First-principles data

Zn2Fe3CrO8 (R-3m, no. 166)
functional: r2SCAN+U
magnetic moment: 12.00 μB per formula unit

SrCa3Pd (Aem2, no. 39)
functional: DFT-r2SCAN
total magnetic moment per formula unit: 0.00 μB

LaTiPt2Zn (I-4m2, no. 119)
functional: DFT-r2SCAN
net magnetic moment: 0.52 μB/formula unit

IrSbTe (P2_13, no. 198)
functional: DFT-PBE
magnetic moment per formula unit: 0.00 μB

barium pyrosulfate (P-1, no. 2)
functional: DFT-PBE
net moment per formula unit: 0.00 μB

Ca6La5InGa18O6S36 (P1)
functional: DFT-HSE06
magnetic moment: 0.00 μB per formula unit

Mn2CoAs3 (P6_3/mmc, no. 194)
functional: DFT-r2SCAN
net magnetic moment per formula unit: 8.17 μB

SrCaMn8As4 (P2/m, no. 10)
functional: HSE12
remark: doubtful: the result may owe much to the strain of another method's geometry; another spin order may be lower
net moment: 33.18 μB/formula unit

Mg5ZnO6 (P-3m1, no. 164)
functional: DFT-r2SCAN
total magnetic moment: 0.00 μB/formula unit

MnSiCO (Cm, no. 8)
functional: revTPSS
net moment: 0.00 μB per formula unit

LaPtBr (P2_13, no. 198)
functional: DFT-r2SCAN
net moment per formula unit: 0.00 μB

cubic CoZrF6 (Fm-3m)
functional: DFT-PBE
total spin moment per formula unit: 0.00 μB